First-principles data

anisotropic Eliashberg theory in PBEsol run on YScB4 (Pmmm) finished: Tc (aniso. Eliashberg) = 0.4 K
anisotropic Eliashberg theory in PBEsol run on SrN2 (I4/mmm) finished: Tc (aniso. Eliashberg) = 0.0 K
anisotropic Eliashberg theory in PBEsol run on rock-salt CdTe (Fm-3m) finished: Tc (aniso. Eliashberg) = 6.1 K
anisotropic Eliashberg theory in PBEsol run on ScRhBi (F-43m) finished: Tc (aniso. Eliashberg) = 0.5 K
anisotropic Eliashberg theory in PBEsol run on LaRuN2 (P4/mmm) finished: Tc (aniso. Eliashberg) = 4.1 K
anisotropic Eliashberg theory in PBEsol run on NaSn2 (P6/mmm) finished: Tc (aniso. Eliashberg) = 2.4 K
anisotropic Eliashberg theory in PBEsol run on NaLi4 (I4/mmm) finished: Tc (aniso. Eliashberg) = 0.1 K
anisotropic Eliashberg theory in PBEsol run on SrPt3Ga2 (P6/mmm) finished: Tc (aniso. Eliashberg) = 0.0 K